Computed values

Fe2CoAl (P4/mmm) by DFT (PBE) (remark: another spin order may be lower) -> total spin moment 5.75 μB per formula unit
Mg2Ga4Sn (I4/mmm) by r2SCAN meta-GGA -> magnetic moment 0.00 μB per formula unit
TaO2Cl (Pnma) by r2SCAN+rVV10 -> magnetic moment 0.00 μB per formula unit
Cs2In2(Te4O10)(TeO3)2 (P-1) by HSE06 hybrid DFT -> magnetic moment per formula unit 0.00 μB